First-principles data

crystal  symmetry  method  remark  net magnetic moment [μB per formula unit]
orthorhombic Sr4SiSe2  Amm2  r2SCAN  -  0.00
Co4Ga3Sn  R-3m  r2SCAN  the magnetic order is undecided  0.00
rhombohedral tungsten carbide W5C4  R-3m  r2SCAN  -  0.00
orthorhombic PtSbP  Pbca  HSE06+D3  -  0.00
orthorhombic gadolinium orthoferrite  Pnma  r²SCANh  in its own antiferromagnetic order  0.00
tetragonal MnFeRu4SnSb  P4/mmm  r2SCAN  -  8.2
BaZnSe2  P3121  r2SCAN  -  0.00
tetragonal barium scandium germanide BaScGe  P4/nmm  r2SCAN  -  0.84
hexagonal barium chromium molybdenum oxide Ba2CrMoO6  P6_3mc  r2SCAN  -  2.0
hexagonal barium iron nitride Ba9Fe3N10  P6_3/m  r2SCAN  -  0.00
β-vanadium pentoxide  -  r²SCAN+rVV10  -  0.00
orthorhombic CuSi2P3  Imm2  r2SCAN  -  0.00